First-principles data

* CaTiO$_{3}$(001) [Pnma] covered by ZrGeTe$_{4}$(010) [Cmc2$_{1}$]: r2SCAN+rVV10 work per unit area to separate the interface into two free surfaces 0.324 J/m^2, minimum atom–atom distance between film and substrate 3.05 Å, interfacial dipole -0.182 eV
* Sr3CaHf4O12 (Pm), electrons: HSE06 with spin–orbit coupling max. power factor/τ (T = 300 K) 7.5 ×10¹⁰ W/(m K² s), max. power factor/τ (T = 600 K) 28 ×10¹⁰ W/(m K² s), max. power factor/τ (T = 900 K) 53 ×10¹⁰ W/(m K² s)
* GdAg2Si2 (I4/mmm), (112) surface, ending in Si over GdAg2: r2SCAN γ$_{surf}$ 1.17 J/m^2
* AgPSe$_{2}$ (#166): PBEsol enthalpy of formation 0.01 eV atom⁻¹
* Sn$_{2}$In$_{8}$Pd (#12): r2SCAN imaginary part of the interband dielectric function at 3 eV 8.1, imaginary part of the interband dielectric function at 5 eV 2.5
* SiSeS (C2/m), P on Si's site: r2SCAN+rVV10 with HSE06 band edges free-to-bound emission linewidth at 300 K (electron capture in charge state +1) 0.38 eV
* GdKCs$_{2}$I$_{6}$ (#225): r2SCAN+rVV10 minimum gadolinium–iodine bond distance d$_{min}$ 3.02 Å, minimum potassium–iodine bond distance d$_{min}$ 3.26 Å, minimum cesium–iodine bond distance d$_{min}$ 4.44 Å
* InGeS3 (P-31m): PET-OMAD-S+D3(BJ) (machine-learned potential) enthalpy of formation -0.57 eV atom⁻¹
* orthorhombic Zr$_{2}$WO$_{12}$P$_{2}$, substitutional Cl on the O site (ClO), crystallographic site 8d, x/a = 0.15, y/b = 0.04, z/c = 0.93: HSE06 (1-/1+) defect level above the top of the valence band 4.15 eV, (1-/1+) defect level below the bottom of the conduction band 1.12 eV
* Zn$_{3}$P$_{2}$(001) [P4$_{2}$/nmc] covered by ZnGa$_{2}$O$_{4}$(100) [Fd$\bar{3}$m]: r2SCAN+rVV10 minimum atom–atom distance between film and substrate 1.90 Å
* Tm$_{2}$PbSe$_{4}$ (#62): r2SCAN and r2SCAN+rVV10 static ε$_{r}$ 46.3
* C$_{15}$H$_{11}$Br$_{2}$MnN$_{3}$ (#15): HSE06 calculated energy gap 2.78 eV